DFT results

Crystal  Space group  System  Method  Remark  Result
Ca1 F11 In4 Na15 O9  Pm  -  r2SCAN  -  theoretical bandgap 1.0 eV
B2 S4 Sr1  I4/m  -  r2SCAN  -  average atomic basin volume of strontium from Bader analysis 20.6 Å^3; average atomic basin volume of boron from Bader analysis 3.7 Å^3; average atomic basin volume of sulfur from Bader analysis 27.3 Å^3
Cu4 Sn4 Tm3  Immm  -  r2SCAN  -  product of resistivity and electron mean free path along the least favourable axis 48.0 ×10⁻¹⁶ Ω m²
Cd1 O7 P2 Rb2  P21/c  -  r2SCAN  -  theoretical bandgap 4.2 eV
Sr4PBiO  I4mm  -  PBEsol  doubtful  orientationally averaged electronic relative permittivity ε_r,∞ 8.648; average lattice thermal conductivity at 300 K 1.217 W/m-K; phonon thermal conductivity perpendicular to the c-axis at 300 K 1.355 W/m-K; c-axis κ_lat at 300 K 0.940 W/m-K; average lattice thermal conductivity of the isotopically pure crystal at 300 K 1.219 W/m-K; orientationally averaged refractive index in the long-wavelength limit 2.941
Bi1 K2 Mg2 Sb1  P4mm  -  r2SCAN shifted to the HSE06 gap + spin-orbit coupling  -  theoretical optical absorption onset relative to E_g 0.21 eV; photon energy hν at the 10 per micron onset of direct absorption 2.24 eV; direct-transition absorption coefficient α(589 nm) 6.1 per μm; ideal solar cell efficiency for a 0.5 μm thick absorber with direct absorption only 27.4 %
P2 Ru2 Se1  P21/c  -  r2SCAN+rVV10  -  E_f -0.6 eV/atom
Hf1 O4 Sn1  I-4m2  -  GW (G₀W₀@r2SCAN)  -  theoretical bandgap 5.4 eV
SrCuSbOSe2  P21/m  -  r2SCAN  -  shortest Sb–O distance 1.95 Å; shortest Cu–Se distance 2.48 Å; shortest Sr–O distance 2.49 Å
BaZr4(PO4)6  R-3  at 300 K  r2SCAN  -  median phonon MFP for thermal transport 2.2 nm
Al1 B3 Ga1 N5  R3m  -  PBEsol  -  volume per atom 8 Å^3/atom
NaNbN2  R-3m  -  r2SCAN + spin-orbit coupling  -  S_a (undoped, 600 K) 408 uV/K; S_a (undoped, 900 K) 211 uV/K; Seebeck coefficient along c at zero doping and T = 900 K -398 uV/K